DFT-r2SCAN predicts that Ti$_2$Ta$_2$Ni$_2$C (I$\bar{4}$m2) has a cell volume (56 atoms) of 757.1 Å³.
DFT-r2SCAN predicts that LaIrAl4 (Pmma) has a cell volume (12 atoms) of 230.9 Å³.